First-principles data

When the F_O defect in triclinic AuSeO3 in P-1 (2i, frac. coords. 0.39 0.06 0.82, atomic μ fixed by the host's decomposition phases) is calculated with r2SCAN+rVV10 with HSE06 band edges, the formation energy with Fermi level at valence band top (charge +1) is 0.02 eV, the formation energy with Fermi level at valence band top (charge 0) is 1.19 eV and the formation energy with Fermi level at valence band top (charge -1) is 2.77 eV.